Calculated properties

Within r²SCAN, Na2BeB2O5 (C2/c) (remark: without LO-TO splitting) is found to have a highest zone-center phonon of 1383 cm⁻¹. Within r²SCAN, Ca<sub>2</sub>PtZn<sub>5</sub> (Cmcm, orthorhombic) is found to have a bulk modulus of 67 GPa. Within r²SCAN, MgHfTi (P4/nmm) is found to have an electrons per atom (filled shells, Hf 5d) of 3.4, a band centre from the Fermi level (filled shells, Hf 5d) of -1.48 eV, an electrons per atom (filled shells, Ti 3d) of 2.8 and a band centre from the Fermi level (filled shells, Ti 3d) of -1.27 eV. SrCaCr<sub>2</sub>O<sub>8</sub> (I-4m2, tetragonal) was studied in r²SCAN shifted to the HSE06 gap, where its refractive index at long wavelengths equals 2.01, its electronic permittivity equals 4.04, its refractive index at 589 nm equals 2.09, its birefringence at long wavelengths equals 0.108, its birefringence at 589 nm equals 0.118 and its Abbe number equals 17.